Simulation summary

Task: estimate the r²SCAN+rVV10 result for KOsO3 (potassium osmium oxide) (No. 148).
Answer: largest atom-resolved magnetic moment 1.14 Bohr magnetons, volume magnetization μ0M 0.00 T and ferromagnetic stabilization energy relative to the lowest competing magnetic order -196 meV per magnetic atom

Q: What does r²SCAN+U give for NaMn2O4 (sodium manganese oxide) (No. 62)?
A: The largest atom-resolved magnetic moment is 3.30 Bohr magnetons and the ferromagnetic stabilization energy relative to the lowest competing magnetic order is 2 meV per magnetic atom.

Q: What does r²SCAN give for intermetallic MnCoPt (No. 164)?
A: The largest atom-resolved magnetic moment is 3.94 Bohr magnetons, the volume magnetization μ0M is 0.57 T, the magnitude of the spin polarisation of the Fermi-level density of states is 33 % and the ferromagnetic stabilization energy relative to the lowest competing magnetic order is -63 meV per magnetic atom.

Task: estimate the r²SCAN+U result for alpha-MnB2O4.
Answer: largest atom-resolved magnetic moment 4.22 Bohr magnetons, volume magnetization μ0M 0.00 T and ferromagnetic stabilization energy relative to the lowest competing magnetic order -8 meV per magnetic atom

Task: estimate the r²SCAN result for Sm2MoMn3Ge4 (samarium molybdenum manganese germanide) (No. 21) (remark: 4f moments left out).
Answer: largest atom-resolved magnetic moment 3.68 Bohr magnetons, volume magnetization μ0M 0.13 T, magnitude of the spin polarisation of the Fermi-level density of states 14 % and ferromagnetic stabilization energy relative to the lowest competing magnetic order -46 meV per magnetic atom

Task: estimate the r²SCAN+U result for Mn2As2O7 (No. 15).
Answer: largest atom-resolved magnetic moment 4.23 Bohr magnetons, volume magnetization μ0M 0.00 T and ferromagnetic stabilization energy relative to the lowest competing magnetic order -5 meV per magnetic atom

Q: What does HSE06 give for Sn2IrO6 (tin iridium oxide) (No. 136) (remark: the magnetic order is undecided)?
A: The largest atom-resolved magnetic moment is 0.51 Bohr magnetons, the volume magnetization μ0M is 0.00 T and the ferromagnetic stabilization energy relative to the lowest competing magnetic order is -1 meV per magnetic atom.

Q: What does r²SCANh give for Ti15WS32 (R-3m) (remark: the magnetic order is undecided)?
A: The largest atom-resolved magnetic moment is 0.51 Bohr magnetons and the volume magnetization μ0M is 0.01 T.

Q: What does r²SCAN give for V3W5Cu2 (P4/nmm) (remark: the magnetic order is undecided)?
A: The largest atom-resolved magnetic moment is 0.95 Bohr magnetons, the volume magnetization μ0M is 0.00 T, the magnitude of the spin polarisation of the Fermi-level density of states is 0.00 % and the ferromagnetic stabilization energy relative to the lowest competing magnetic order is -2 meV per magnetic atom.

Task: estimate the r²SCAN+U+rVV10 result for CuCoO(AsO4) (No. 12).
Answer: largest atom-resolved magnetic moment 2.90 Bohr magnetons and volume magnetization μ0M 0.00 T

Q: What does r²SCAN+rVV10 give for Zn3MnSe4 (P-43m)?
A: The largest atom-resolved magnetic moment is 4.26 Bohr magnetons, the volume magnetization μ0M is 0.00 T and the ferromagnetic stabilization energy relative to the lowest competing magnetic order is -11 meV per magnetic atom.

Task: estimate the r²SCAN+rVV10 result for AgInO(AsO4) (No. 14).
Answer: largest atom-resolved magnetic moment 0.38 Bohr magnetons, volume magnetization μ0M 0.00 T and ferromagnetic stabilization energy relative to the lowest competing magnetic order -51 meV per magnetic atom